DFT results

Within HSE06, a Bi2O2S(001) slab (space group Pnnm, #58) (5.7 Å thick layer) is found to have a γ_surf of 0.77 J m-2. a Ga3InAsSb3(11-20) slab (space group R3m, #160) (10.8 Å thick layer) was studied in LDA (remark: doubtful: it includes the strain energy of another functional's geometry), where its γ_surf equals 0.57 J m-2. Within r²SCAN, a PdScAs(331) slab (space group F-43m, #216) (remark: may be polar) is found to have a γ_surf of 1.52 J m-2. a Pd2Co5Fe(11-20) slab (space group P3m1, #156) (5.1 Å thick layer) was studied in EAM (force field), where its γ_surf equals 1.97 J m-2. Within r²SCAN, an InCu2O4(001) slab (space group C2/m, #12) is found to have a γ_surf of 0.25 J m-2. a Zn3HgTe4(110) slab (space group Pmn21, #31) (terminated by ZnTe over Te) was studied in r2SCAN+rVV10, where its γ_surf equals 0.38 J m-2. Within r²SCAN, the (100) surface of Nb2Al (space group P42/mnm) is found to have a γ_surf of 2.40 J m-2. a LaAu2S4O16(100) slab (space group C2/m, #12) (terminated by 2 O over 2 O) was studied in r²SCAN, where its γ_surf equals 0.33 J m-2.